brannerite-type ZnV2O6 (C2/m, No. 12) by r2SCAN -> rms displacement u_rms of O along [100] at T = 298 K 0.097 Å, root mean square displacement (RMSD) of O along the crystallographic b axis at 298 K 0.093 Å, rms displacement of O along c at 298 K 0.095 Å
Al32PN31 (P-43m, No. 215) by r2SCAN -> modulus of rigidity (G) 126 GPa, Young's modulus 314 GPa
TaC (I4/mmm) by r2SCAN -> formation energy -0.3 eV/atom; vs experiment: TaC (Fm-3m): formation enthalpy -144.63 kJ/mol, or -0.74948 eV/atom (298 K)
HfZrB2 (P4/mmm, No. 123) by r2SCAN (remark: without LO-TO splitting) -> top zone-centre optical mode 549 1/cm
NaBiCl4 (C2/c) by r2SCAN+rVV10 -> density of states effective mass for electrons 4.4 m0, effective density of states for electrons at T = 300 K 2.3e+20 cm^-3, CB1–CB2 separation 0.04 eV, hole effective mass 4.1 m0, hole density-of-states effective mass 6.6 m0, VB effective density of states at 300 K 4.3e+20 cm^-3
Zr2PdPtCu2In2 (P-4m2, No. 115) by r2SCAN -> interband part of Im ε(ω) at a photon energy of 3 eV 13, interband part of Im ε(ω) at a photon energy of 5 eV 14
LaMgIr2Ga2 (P-3m1, No. 164) by r2SCAN -> dNN(Ir–Ga) 2.51 Å, dNN(Mg–Ga) 2.82 Å, dNN(La–Ir) 3.28 Å
Sr3Pt7Al2 (R-3m, No. 166) by r2SCAN -> elastic constant C11 206 GPa, elastic constant C12 80.8 GPa, elastic constant C13 86.4 GPa, elastic constant C33 213 GPa, elastic constant C44 49.0 GPa, elastic constant C14 9.9 GPa
Rb3LaPu2Te6 (C2/m, No. 12) by r2SCAN+rVV10 -> density of states effective mass for electrons 16 m0, effective density of states for electrons at T = 300 K 1.6e+21 cm^-3, ΔE to next CB (same spin) 0.00 eV, hole density-of-states effective mass 14 m0, VB effective density of states at 300 K 1.3e+21 cm^-3, VB1–VB2 splitting in the spin channel of the VBM 0.00 eV
LaWB4 (Cmmm), (130) surface by r2SCAN -> workfunction 3.8 eV
MgCdZn2S4 (I-42m, No. 121) by r2SCAN -> max. phonon frequency 401 1/cm, highest long-wavelength LO phonon frequency ωLO 401 1/cm, average phonon frequency 212 1/cm, Debye temperature θD from the average phonon frequency 406 K, widest phononic band gap 31 1/cm, zero-point energy (ZPE) 39.3 meV atom⁻¹
HfO2 with a largely disordered Ba3Pt overlayer, interfacial oxygen 2 nm⁻² by r2SCAN (remark: a learned potential made the glass; this method failed its lab check) -> gate electrode EWF 3.352 eV
Hf2ZrNiIr2Al3 (Amm2) by r2SCAN -> bulk modulus B0 173 GPa
CrRh5 (Cmmm) by r2SCAN (remark: without LO-TO splitting) -> top zone-centre optical mode 254 1/cm
Im-3m Nb(110) on I-42m Cu2ZnSiTe4(001) by r2SCAN+rVV10 with HSE06 band edges (remark: this method failed a lab check: a barrier's change between two metals on one substrate) -> n-type barrier height 0.56 eV, p-type barrier height 0.31 eV
Na4TaNb3N8 (R-3m, No. 166) by r2SCAN -> density of states effective mass for electrons 1.2 m0, effective density of states for electrons at T = 300 K 3.5e+19 cm^-3, CB1–CB2 separation 0.00 eV, hole effective mass 0.41 m0, hole density-of-states effective mass 1.5 m0, VB effective density of states at 300 K 4.4e+19 cm^-3
UNp2HfN4 (P2/m, No. 10) by r2SCAN -> modulus of the U atomic spin moment with SO coupling 0.62 Bohr magnetons
SrAgTe2S4 (I-42m) by r2SCAN -> N(EF) 0.23 per eV per atom
LuCuSn (P63mc, No. 186), conduction electrons by r2SCAN with spin–orbit coupling (remark: The undoped crystal's own electrons and holes change the coefficient by 10 μV/K or more up to 10²¹ per cm³ at 300 K, up to 10²¹ at 600 K and up to 10²¹ at 900 K, and the second set's often at heavier doping and lower temperature too. Those values hang on the overlap, and on giving electrons and holes the same relaxation time. r2SCAN can close a real gap. HSE06 gives these bands no gap) -> Seebeck coefficient S at T = 600 K and doping concentration 1e+18 cm⁻³ -22 μV K⁻¹, Seebeck coefficient S at T = 600 K and doping concentration 1e+19 cm⁻³ -22 μV K⁻¹, Seebeck coefficient S at T = 600 K and doping concentration 1e+20 cm⁻³ -22 μV K⁻¹, Seebeck coefficient S at T = 600 K and doping concentration 1e+21 cm⁻³ -21 μV K⁻¹
LuFeC2 (Amm2) by r2SCAN (remark: the magnetic order is undecided) -> magnetization M 0.4 Bohr magnetons per atom
Lu2IrCo (P4/mmm, No. 123) by WC -> computed E_gap 0.0 eV
Ca3Mg4Sc (P4/mmm), (110) surface, 10.7 Å film by PBEsol -> surface energy γ 0.7 J/m2
Sm3Ni6Sb5 (Pmmn, No. 59) by r2SCAN+rVV10 -> average volume per atom 19 Å³ per atom
Ni2MnGeO6 (R3, No. 146) by r2SCAN+U -> elastic constant C15 -13.6 GPa